DFT results

Within r²SCAN, Ba5CaAu4 in C2/m is found to have an elastic constant C44 of 10.8 GPa, an elastic constant C55 of 7.6 GPa, an elastic constant C66 of 8.0 GPa, an elastic constant C15 of 3.5 GPa, an elastic constant C25 of -1.5 GPa and an elastic constant C35 of -0.9 GPa.